First-principles data

| Formula | Symmetry | Theory | Remark | Result |
|---|---|---|---|---|
| trigonal ThPaNi<sub>2</sub>As<sub>2</sub> | P-3m1, #164 | r2SCAN | - | unscreened Drude plasma energy 2.45 eV; lowest of the three principal unscreened plasma energies 1.80 eV; lowest plasmon energy 15.65 eV; opaque-surface solar absorptance α<sub>sol</sub> 51 %; VLT (10 nm film) 23 %; hyperbolic bandwidth 0.00 eV |
| Pm-3m CoAl(110) on P63mc GaN(11-20) | - | r²SCAN+rVV10 | this method failed a lab check: work of separation | interfacial work of separation 2.06 J/m2 |